Calculated properties

Cs3KAu6S5 (space group P31m) was studied in r2SCAN+rVV10, where its volume equals 30.6 Å3/atom. Within r2SCAN with HSE06 band edges, C on P's site in Cd2SnSiP4 (space group I-4) (in the growth that favours it most) (remark: further charges may be stable) is found to have a defect formation energy E^f for a mid-gap Fermi level of 2.30 eV. Within r2SCAN, the crystalline TaV–a-HfO2 interface, with 2 O/nm² at the interface (remark: a learned potential made the glass; this method failed its lab check) is found to have a Φm,eff of 3.837 eV. Within r2SCAN, cubic MgPdCuGe (space group F-43m) is found to have an interband part of Im ε(ω) at a photon energy of 3 eV of 15 and an interband part of Im ε(ω) at a photon energy of 5 eV of 7.3. monoclinic C10H19NO (space group P2_1) was studied in r2SCAN + spin-orbit coupling, where its spin-orbit-induced spin splitting in the valence band equals 0.00 meV and its magnitude of the conduction-band spin splitting equals 0.00 meV. Within r2SCAN, tetragonal Sc2GaSi2 (space group P4/mbm) is found to have a perceptual lightness L* of 78, an a* of 1, a CIELAB b* of -3 and a C* value in CIELAB color space of 3. Within r2SCAN, orthorhombic Mg6Pt5 (space group Cmmm) is found to have a hyperbolic spectral bandwidth Δ(ħω) of 0.00 eV and an avg. Im ε_inter for λ from 800 to 2500 nm of 42. orthorhombic LiAl5As4Se2 (space group Pmc2_1) was studied in G0W0 with spin-orbit coupling, where its theoretical E_gap equals 2.97 eV.